Crystal	Symmetry	System	Functional	Result
CdSnSe	P3m1	-	HSE06	minimum optical phonon frequency ω_min at the Γ point (imaginary modes negative) 60.66 cm^-1
HfZrO4	Pc	Al on Hf's site next to Sc on Hf's site, an ordered alloy	HSE06	binding energy of the complex (positive means attraction) for Al_Hf (q = -1) + Sc_Hf (q = -1) -> (Al_Hf–Sc_Hf) (q = -2) -0.08 eV